Simulation summary

DFT-HSE06 predicts that RbK2Cu3Sb2 (R-3m) has a conventional cell volume (hexagonal axes) of 718.0 Å³ and a number of atoms in the cell of 24.
PET-MAD-S 1.6 (machine-learned potential) predicts that Sn2Ge3Si3 (Cmm2, orthorhombic) has a volume of the unit cell of 393.2 Å³ and a number of formula units Z of 2.
DFT-r2SCAN predicts that HfTa13C7 (P3, trigonal) has a volume of the conventional unit cell (21 atoms) of 292.9 Å³.
WC predicts that double perovskite Ba2MgMoO6 has a unit-cell volume of 525.8 Å³ and a number of formula units Z of 4.
DFT (LDA) gives ordered Sc0.875In0.125N (Cmmm, orthorhombic) a conventional cell volume (32 atoms) of 354.9 Å³.
r²SCAN-L predicts that FePdP (P4/nmm, tetragonal) has a unit-cell volume of 77.33 Å³ and a number of formula units Z of 2.
r²SCAN-L gives Sn4Pb (P-3m1, trigonal) a volume of the unit cell (Z = 1) of 142.6 Å³.
MACE-MPA-0+D3(BJ) (machine-learned potential) gives Rh3P3I5Cl (P31m, trigonal) a volume of the conventional unit cell of 301.4 Å³ and a number of atoms in the cell of 12.
DFT-r2SCAN predicts that CrWN2 (Cmcm, orthorhombic) has a conventional cell volume (Z = 4) of 162.9 Å³.
DFT-PBEsol predicts that Sc2AlGaN4 (C2/m, monoclinic) has a conventional cell volume of 160.0 Å³ and a number of formula units Z of 2.
GFN1-xTB (tight binding) predicts that Ag3CuI4 (R-3m) has a unit-cell volume (hexagonal axes, 24 atoms) of 664.9 Å³.
DFT-r2SCAN gives MnFeO(PO4) (C2/c) a unit cell volume (32 atoms) of 362.6 Å³.